{"formula": "TiCu2", "sg": "I4/mmm, #139", "xc": "GGA-PBEsol", "remark": "the magnetic order is undecided", "net magnetic moment [μB per formula unit]": 0.00}
{"formula": "vanadium digermanide", "sg": "I4/mcm, #140", "xc": "r²SCAN", "net magnetic moment [μB per formula unit]": 0.00}
{"formula": "CdSc2S4", "sg": "Fd-3m, #227", "xc": "r2SCAN+rVV10", "net magnetic moment [μB per formula unit]": 0.00}
{"formula": "Ag(BF4)F", "sg": "P4/n, #85", "xc": "r2SCAN+rVV10", "net magnetic moment [μB per formula unit]": 0.00}